MoFe2Sr3O9 in C2/m | r²SCAN | magnetization M: 0.00 μB/atom